Simulation summary

formula; symmetry; method; remark; intrinsic Seebeck coefficient at 300 K [uV/K]; intrinsic Seebeck coefficient at 600 K [uV/K]; intrinsic Seebeck coefficient at 900 K [uV/K]
cubic NSm; Fm3̄m, cubic; r2SCAN+SOC; The undoped crystal's own electrons and holes change the coefficient by 10 μV/K or more up to 10¹⁹ per cm³ at 300 K, up to 10²⁰ at 600 K and up to 10²⁰ at 900 K, and the second set's often at heavier doping and lower temperature too. Those values, of which some even have their sign reversed, hang on the gap, and on giving electrons and holes the same relaxation time. r2SCAN usually makes a gap too narrow. In the DFT code and without spin-orbit coupling, HSE06 gives these bands a gap of 0.65 eV; -207; -100; -59